Calculated properties

Calculations on a two-dimensional (2D) nanosheet of triclinic SiAsS in P-1 (4 layers thick) with HSE06+D3 (remark: doubtful: the cell may not be fully relaxed) yield a CBM depth below vacuum of 3.66 eV.
With HSE, we obtain for the (010) surface of LaPO4 in P21/c (ending in O over O and LaPO, from the bulk band edges) a CBM depth below vacuum of 0.65 eV.
Calculations on the (001) surface plane of orthorhombic TlHgAsS3 in Cmce (top layer Tl, then AsS2, from the bulk band edges) with HSE yield a CBM depth below vacuum of 2.92 eV.
With HSE, we obtain for the (010) surface plane of orthorhombic Na2CdCl4 (sodium cadmium chloride) in Pbam (top layer Cl, then Na, from the bulk band edges) a CBM depth below vacuum of 2.57 eV.
With HSE, we obtain for the (101) surface plane of orthorhombic BaTm2S4 (barium thulium sulfide) in Pnma (top layer S, then Tm, from the bulk band edges) (remark: 4f levels left out) a CBM depth below vacuum of 3.81 eV.
With HSE, we obtain for the (013) surface plane of orthorhombic Rb2CuBr3 (rubidium copper bromide) in Pnma (top layer Cu, then Rb, from the bulk band edges) a CBM depth below vacuum of 1.46 eV.
With HSE, we obtain for the (0001) surface of Sr2Ca(PO4)2 in R-3m (ending in Sr over 3 O, from the bulk band edges) a CBM depth below vacuum of -2.35 eV.
Calculations on the (133) surface plane of orthorhombic BaGe2O5 in Cmce (top layer 2 O (out of Ba2O10), then Ba2O8 (out of Ba2O10) and 4 Ge, from the bulk band edges) with HSE yield a CBM depth below vacuum of 3.93 eV.
Calculations on the (010) surface plane of monoclinic CdSnAsSb in Cc (slab thickness = 17.9 Å) with GGA-PBEsol yield a CBM depth below vacuum of 4.39 eV.
With r²SCAN, we obtain for the (100) surface of FeSbS in P21/c (ending in Sb over Fe, from the bulk band edges) a CBM depth below vacuum of 4.04 eV.
Calculations on the (0001) surface of Mn2TiO6 in P-31m (ending in half a plane of Ti over 3 O, from the bulk band edges) with r2SCAN+U yield a CBM depth below vacuum of 6.75 eV.
With HSE, we obtain for the (100) surface of sulvanite Cu3NbS4 in P-43m (ending in half a plane of Cu over 2 S, from the bulk band edges) a CBM depth below vacuum of 2.66 eV.
Calculations on the (001) surface plane of monoclinic Pb2CdO2Cl2 in C2/m (top layer Cl, then Pb, from the bulk band edges) with r2SCAN+rVV10 yield a CBM depth below vacuum of 3.20 eV.
Calculations on a (11-20) film of BaMoF6 (about 11 Å thick (on the ordered crystal's own axes), with Cl for the outermost F) with HSE yield a CBM depth below vacuum of 6.68 eV.
Calculations on the (211) surface plane of tetragonal MgAs2 (magnesium arsenide) in I4_122 (top layer a half-occupied layer of As, then Mg, from the bulk band edges) with r²SCAN yield a CBM depth below vacuum of 4.28 eV.
With r²SCAN, we obtain for the (100) surface of PdS2O7 in P21/c (ending in Pd over half a plane of O and O, from the bulk band edges) a CBM depth below vacuum of 5.89 eV.